Simulation summary

With r2SCAN+U+rVV10, we obtain for CuRe$_2$O$_8$ (space group P$\bar{1}$) a calculated min. direct gap of 2.27 eV and a calculated E$_{gap}$ with SO coupling of 2.23 eV.

Calculations on Cu6Au5Si (space group Immm) with DFT (r2SCAN) yield a CIELAB lightness L* of 84, a color coordinate a* of 4, a b* value of 8 and a C* value in CIELAB color space of 9.

With DFT (r2SCAN), we obtain for K$_2$Sn(NH$_2$)$_6$ (space group R$\bar{3}$) a vibrational Helmholtz free energy at 50 K of 200 meV/atom, a vibrational Helmholtz free energy at 100 K of 198 meV/atom, a vibrational Helmholtz free energy at 200 K of 190 meV/atom, a vibrational Helmholtz free energy at 298 K of 177 meV/atom, a vibrational Helmholtz free energy at 600 K of 112 meV/atom and a vibrational Helmholtz free energy at 1000 K of -16 meV/atom.

Calculations on Na$_3$Ag$_3$Sb$_2$ (space group R$\bar{3}$m) with DFT (r2SCAN) yield a r2SCAN band gap before spin-orbit correction of 0.53 eV.

Calculations on Ba$_3$ZrOs$_2$O$_9$ (space group P6$_3$/mmc) with DFT (r2SCAN) yield a size of the spin moment per osmium atom with spin-orbit interaction included of 0.56 μB.

Calculations on a Zn$_{\mathrm{S}}$ center in Zn$_2$OS (space group I$\bar{4}$2d) (under the most favorable growth conditions for the defect) with r2SCAN with HSE06 band edges yield a ΔE$_f$(q = +2) with the Fermi energy at the VBM of -1.26 eV.

With DFT (r2SCAN), we obtain for amorphous Te-Si-Ge (25 at.% Si and 22 at.% Ge, balance Te) (remark: a learned potential made the glass) a static k value of 14.491.

Calculations on C$_{10}$H$_{14}$CoN$_4$O$_8$ (space group P$\bar{1}$) with r2SCAN+rVV10 yield an opposite-spin valence band edge below the VBM of 0.17 eV and a fully spin-polarised energy range at the bottom of the conduction band of 0.01 eV.

Calculations on CsZnMnF$_6$ (space group Imma) with r2SCAN+U yield a Mn–F nearest-neighbor distance of 1.87 angstrom, a Zn–F nearest-neighbor distance of 1.95 angstrom and a Cs–F nearest-neighbor distance of 3.05 angstrom.

With HSE12s, we obtain for Cd6SnO8 (space group Fm-3m) (at 2 GPa) a calculated band-gap energy of 1.79 eV.

With AM05, we obtain for PdFeCo$_6$ (space group Cmmm) a density of states within about 0.2 eV of the Fermi energy of 1.056 states/eV per atom, a spin polarisation near the Fermi level of -70.60 % and a highest spin moment of any atom of 2.635 μB.

Calculations on ordered Al$_{0.5}$In$_{0.5}$N (space group P$\bar{4}$m2) with SOGGA11 (remark: doubtful) yield an ε$_s$ of 10.9.

Calculations on Fe$_2$Pt (space group Fd$\bar{3}$m) with DFT (r2SCAN) yield an avg. Bader charge (Fe) of 0.37 e and an avg. Bader charge (Pt) of -0.74 e.

With r2SCAN with HSE06 band edges, we obtain for an oxygen vacancy (VO) in BaHfSi3O9 (space group P-6c2) (lattice site 6k, frac. coords. 0.42 0.28 0.25, growth environment most conducive to this defect) a ΔE$_f$(q = +2) with the Fermi energy at the VBM of -4.07 eV, a ΔE$_f$(q = +1) with the Fermi energy at the VBM of -1.11 eV, a ΔE$_f$(q = 0) with the Fermi energy at the VBM of 1.21 eV, a ΔE$_f$(q = -1) with the Fermi energy at the VBM of 7.31 eV and a ΔE$_f$(q = -2) with the Fermi energy at the VBM of 14.02 eV.

Calculations on Tl$_2$BiInCl$_6$ (space group R3) with r2SCAN with spin–orbit coupling yield an electronic band gap at the r2SCAN+SOC level of 1.66 eV.

Calculations on Y6RhSn2 (space group P-62m) with DFT (r2SCAN) yield an ω$_p$ of 2.27 eV, a v$_F$,rms of 2.76 ×10⁵ m/s, a product of electrical resistivity ρ and carrier mean free path λ of 31.1 ×10⁻¹⁶ Ω m², a lowest plasma frequency ω$_p$ of 1.34 eV, an ω$_p$,max of 3.44 eV and a resistivity scaling figure of merit ρλ for the best axis of 14.9 ×10⁻¹⁶ Ω m².

Calculations on Ni$_2$Sc$_2$O$_7$ (space group Fd$\bar{3}$m) with r2SCAN+U yield a mean linear thermal expansivity at 1000 K of 9.9 10⁻⁶/K and a mean linear thermal expansivity at 1300 K of 10.1 10⁻⁶/K.

Calculations on La$_2$MgPdO$_6$ (space group P2$_1$/c) with DFT (r2SCAN) yield a calculated min. direct gap of 2.10 eV.

With r2SCAN+U, we obtain for K$_3$Fe(PO$_4$)$_2$ (space group P$\bar{3}$m1) a density-of-states mass of conduction electrons of 9.3 m_0, a N$_c$ at 300 K of 7.1e+20 cm⁻³, an energy distance to the next-lowest conduction band with the same spin orientation of 0.07 eV, an effective mass of holes of 3.6 m_0, a m*$_{DOS}$,h of 6.6 m_0 and an effective DOS N$_v$ (T = 300 K) of 4.3e+20 cm⁻³.

Calculations on Ba$_2$RhPdIn$_6$ (space group Immm) with DFT (r2SCAN) yield a Rh–In nearest-neighbor distance of 2.57 angstrom, a Pd–In nearest-neighbor distance of 2.59 angstrom and a Ba–In nearest-neighbor distance of 3.68 angstrom.

With DFT (r2SCAN), we obtain for CeIr3 (space group R-3m) a reflectance (λ = 450 nm) of 60 %, a reflectance (λ = 550 nm) of 63 %, a reflectance (λ = 633 nm) of 67 % and a reflectance (λ = 650 nm) of 67 %.

With DFT (r2SCAN), we obtain for the (100) surface of IrSiS (space group P21/c) a surface energy per unit area of 1.18 J/m^2.

With SG4, we obtain for CsNaPH (space group P3m1) (3 GPa) a wavenumber of the lowest-lying optical phonon at the Brillouin zone centre (negative if imaginary) of 115.7 cm^-1, an average ε$_∞$ of 5.267, a direction-averaged n(0) of 2.295 and an optical birefringence (extraordinary minus ordinary) of -0.024.

Calculations on Sc$_2$AgSi$_2$ (space group P4/mbm) with DFT-PBEsol yield a heat of formation of -0.72 eV atom⁻¹.

With SCAN+rVV10, we obtain for LaInSiSn (space group Pmmm) (in the unit cell of LaInGaSn) (remark: doubtful) an avg. Fermi velocity v$_F$ of 7.442 10⁵ m/s.

With r2SCAN with spin–orbit coupling, we obtain for holes in AlSiP (space group P3m1) a Seebeck coefficient α for a doping density of 1e+18/cm³ at 300 K of 519 μV K⁻¹, a Seebeck coefficient α for a doping density of 1e+19/cm³ at 300 K of 325 μV K⁻¹, a Seebeck coefficient α for a doping density of 1e+20/cm³ at 300 K of 150 μV K⁻¹ and a Seebeck coefficient α for a doping density of 1e+21/cm³ at 300 K of 45 μV K⁻¹.

With DFT (r2SCAN), we obtain for La6Sn2Ge (space group Amm2) an average Bader volume of La of 28.8 Å^3, an average Bader volume of Sn of 42.2 Å^3 and an average Bader volume of Ge of 34.6 Å^3.

Calculations on Mo$_3$As (space group Pm$\bar{3}$n) with hybrid DFT (HSE06) yield a calculated band-gap energy of 0.00 eV.

With DFT (r2SCAN), we obtain for Hf$_6$Co$_2$Pt (space group Immm) a volume of 18.6 Å^3/atom.

Calculations on Hf$_2$Pt$_3$ (space group I4/mmm) with DFT (r2SCAN) yield a heat of formation of -1.18 eV atom⁻¹.

Calculations on L12 NbRh$_3$(110)/cubic PbTe(110) with r2SCAN+rVV10 yield a shortest interatomic distance across the interface of 2.62 angstrom and a dipole-induced potential shift at the interface of 0.0818 eV.

Calculations on Y2NpO6 (space group Immm) with DFT (r2SCAN) yield a hole effective mass along a of 2.6 m_0 and an effective hole mass parallel to b of 26 m_0.